MACE-MPA-0+D3(BJ) (machine-learned potential) predicts that ordered AlP0.5Sb0.5 [R3m] (remark: without LO-TO splitting) has a highest Γ-point phonon frequency of 432 cm⁻¹.

PBE0 predicts that Mg on Hf's site next to Mg on Hf's site in HfO2 [Pca21] (remark: the host may rearrange around Mg_Hf–Mg_Hf(0)) has a transition level ε(-2/0) measured from the VBM of 1.72 eV.